First-principles data

* BeSiO₃ [Aem2, no. 39], temperature: 300, grain: 20, mass of: Si, mass: 72.6: Boltzmann equation in the hybrid HSE06, with Si's mass set to 72.6 average lattice thermal conductivity at 300 K from the Boltzmann transport equation (HSE06, mass of one element changed) 34.33 W m-1 K-1, lattice thermal conductivity along the most conductive direction at 300 K from the Boltzmann transport equation (HSE06, atomic mass of one element changed) 42.24 W m-1 K-1, lowest directional κL at 300 K from the HSE06 phonon Boltzmann transport equation with one element's mass modified 28.22 W m-1 K-1, ratio of maximum to minimum directional lattice thermal conductivity at 300 K from the Boltzmann transport equation with HSE06 and a modified atomic mass for one element 1.50, average κL without isotope scattering at 300 K (HSE06 BTE, one element's mass modified) 34.67 W m-1 K-1, mean relative phonon linewidth at 300 K (BTE, HSE06, one element's mass changed) 0.85 %
* InAl3N4 [P-43m], temperature: 300, mass of: In, mass: 200.0: Boltzmann equation in the hybrid HSE06, with In's mass set to 200 average lattice thermal conductivity at 300 K from the Boltzmann transport equation (HSE06, mass of one element changed) 95.14 W m-1 K-1, lattice thermal conductivity along the most conductive direction at 300 K from the Boltzmann transport equation (HSE06, atomic mass of one element changed) 95.14 W m-1 K-1, lowest directional κL at 300 K from the HSE06 phonon Boltzmann transport equation with one element's mass modified 95.14 W m-1 K-1, ratio of maximum to minimum directional lattice thermal conductivity at 300 K from the Boltzmann transport equation with HSE06 and a modified atomic mass for one element 1.00, average κL without isotope scattering at 300 K (HSE06 BTE, one element's mass modified) 95.70 W m-1 K-1, mean relative phonon linewidth at 300 K (BTE, HSE06, one element's mass changed) 0.20 %